First-principles data

Within r²SCAN with HSE06 band edges, a vacant Ba site (Vac(Ba)) in Ba3Si4P6 [No. 11] (at (0.91, 0.25, 0.64), Wyckoff 2e, for the growth condition that minimizes the defect's E_f) (remark: further charges may be stable) is found to have a formation energy (charge -2, Fermi level at VBM) of 2.00 eV.

Within DFT (r2SCAN), Li6O(AsO4)I [No. 216] is found to have a first-neighbor distance r(As–O) of 1.69 Å, a first-neighbor distance r(Li–O) of 1.99 Å and a first-neighbor distance r(Li–I) of 3.03 Å.

Within DFT (r2SCAN), PtSnSe3 [No. 12] (remark: doubtful: it includes the strain energy of another functional's geometry) is found to have a heat of formation of -0.39 eV atom⁻¹.

CsTmSiS4 [No. 19] (at a temperature of 300 K) was studied in r²SCAN+rVV10, where its median group velocity of heat-carrying phonons along the direction of lowest thermal conductivity equals 1.3 km s⁻¹ and its median phonon lifetime (heat-carrying modes, minimum-κ direction) equals 14 ps.

Within DFT (r2SCAN), ordered Ga0.5Al0.5 [No. 12] is found to have a hyperbolic bandwidth of 0.00 eV and an average interband contribution to Im(ε) in the 800–2500 nm range of 57.

C4H6N2O4 [No. 2] was studied in r²SCAN+rVV10, where its Pugh's ratio B/G equals 2.26, its longitudinal sound velocity equals 4.33 km s⁻¹, its vt equals 2.29 km s⁻¹, its average sound velocity equals 2.56 km s⁻¹, its Debye temperature TD equals 372 K and its lower limit of lattice thermal conductivity equals 1.2 W m⁻¹ K⁻¹.

Within hybrid DFT (HSE06), Ca2CdO3 [No. 63] is found to have a computed E_gap of 3.07 eV.

Within r²SCAN shifted to the HSE06 gap, Ca3P2S8 [No. 164] is found to have a RI at 589 nm (polarization ⊥ c) of 2.39 and a refractive index nc at 589 nm of 2.44.

Within WC, YZn2Al2 [No. 139] is found to have a heat of formation of -0.43 eV atom⁻¹.

Within DFT (r2SCAN), Ti9Ga2Al [No. 123] is found to have an electric field gradient Vzz at Ga of -0.22 ×10²¹ V/m², an EFG asymmetry parameter η at the Ga site of 0.00, an unsigned quadrupole coupling constant (QCC) of Ga of 0.901 MHz, a highest nuclear quadrupole resonance frequency of gallium of 0.451 MHz, an electric field gradient Vzz at Al of -0.27 ×10²¹ V/m² and an EFG asymmetry parameter η at the Al site of 0.00.

Within DFT (LDA), CsAuMnTe2 [No. 67] (all spins aligned parallel) is found to have a mean atomic volume of 29.9 Å^3/atom.

Within hybrid DFT (HSE06), HfCr5Ga2 [No. 115] is found to have a lowest zone-center optical phonon frequency (negative if imaginary) of 128.9 cm⁻¹.

Li2GeI4 [C2/m] was studied in DFT (PBEsol), where its heat of formation equals -0.99 eV atom⁻¹.

Ru substituting for Al in FeAl [Pm-3m] (1 in 16) was studied in DFT (PBEsol) (remark: doubtful), where its net spin magnetic moment per cell equals 10.64 μ_B.

Au2PdSn [No. 119] was studied in MACE-MPA-0 (machine-learned potential), where its mean atomic volume equals 18.4 Å^3/atom.

Ca2Ag4ZnAl3 [No. 115] was studied in DFT (r2SCAN), where its mean atoms-in-molecules (AIM) charge on Ca equals 1.43 e, its mean atoms-in-molecules (AIM) charge on Ag equals -1.45 e, its mean atoms-in-molecules (AIM) charge on Zn equals 0.00 e and its mean atoms-in-molecules (AIM) charge on Al equals 0.98 e.

HfPt2Au [No. 123] was studied in DFT (r2SCAN), where its EFG asymmetry parameter η at the Hf site equals 0.00.

Within r²SCAN+U shifted to the HSE06 gap, RaCoO2Br [No. 63] is found to have a photon energy hν at the 1 per micron onset of direct absorption of 3.70 eV, a computed absorption onset relative to the band gap of 0.00 eV, a photon energy hν at the 10 per micron onset of direct absorption of 4.76 eV, an absorption coefficient at 589 nm from direct transitions of 0.00 per μm and a theoretical maximum power conversion efficiency of a 0.5 μm thick solar cell from direct absorption of 0.5 %.

Within hybrid DFT (HSE06), silver metatitanate [No. 15] is found to have a computed E_gap of 2.64 eV.

Cs3BS3 [No. 14] was studied in r²SCAN+rVV10, where its splitting of the top two valence bands equals 0.00 eV.

tellurium [No. 186] was studied in r²SCAN with spin–orbit coupling, where its spin-splitting energy ΔE (VB) equals 50 meV, its valence-band spin-splitting strength αv equals 0.88 eV Å and its spin-splitting energy ΔE (CB) equals 16 meV.

Within r²SCAN+rVV10, C16H17BrClNO2 [No. 2] is found to have a ΔE_hull of 220 meV per atom, an energy of cohesion of 4.80 eV atom⁻¹ and a ρ of 1.62 g/cm³.

LuMnF6 [I4/mmm] was studied in r²SCAN+U shifted to the HSE06 gap, where its photon energy hν at the 1 per micron onset of direct absorption equals 3.44 eV, its computed absorption onset relative to the band gap equals 0.22 eV, its photon energy hν at the 10 per micron onset of direct absorption equals 5.17 eV, its absorption coefficient at 589 nm from direct transitions equals 0.00 per μm and its theoretical maximum power conversion efficiency of a 0.5 μm thick solar cell from direct absorption equals 1.4 %.

Within DFT (PBEsol), Tl3In2Cl2Br3 [Cm] is found to have a bulk elastic modulus of 22 GPa.

PtRh [No. 59] was studied in r²SCAN+SOC (remark: doubtful), where its ⟨vF⟩ equals 3.102 10⁵ m/s.

Sc3ZrNi4 [No. 166] was studied in DFT (r2SCAN), where its Sc 3d orbital occupancy per atom equals 1.9, its occupied Sc 3d band center relative to the Fermi level equals -2.27 eV, its Zr 4d orbital occupancy per atom equals 3.3, its occupied Zr 4d band center relative to the Fermi level equals -2.56 eV, its Ni 3d orbital occupancy per atom equals 8.9 and its occupied Ni 3d band center relative to the Fermi level equals -2.18 eV.

nickel monogermanide [No. 194] was studied in DFT (r2SCAN), where its σ_abs/V for a small spherical nanoparticle in water at λ = 400–700 nm equals 18 μm²/μm³ and its σ_abs/V for a small spherical nanoparticle in water at λ = 700–1350 nm equals 5.9 μm²/μm³.

Within an optimally tuned hybrid (PBE-based, with a spin-orbit correction), magnesium hafnate [No. 161] is found to have an offset of the lowest direct gap above the band gap, calculated with the optimally tuned hybrid of 0.00 eV.

Within EV93, a Cd atom occupying a Li lattice site (Cd(Li)) in LiThNSe [No. 166] (substitution level 1/8) is found to have a maximum spin magnetic moment on a single atom of 0.076 μ_B.

Zn2Sb2S5 [No. 32] was studied in r²SCAN+rVV10, where its heat of formation equals -0.52 eV atom⁻¹.

SbP2O6 [Cmcm] was studied in hybrid DFT (HSE06), where its computed SOC-corrected band gap equals 0.00 eV.

Fr2PdBr6 [No. 225] was studied in DFT (PBEsol), where its bulk elastic modulus equals 11 GPa.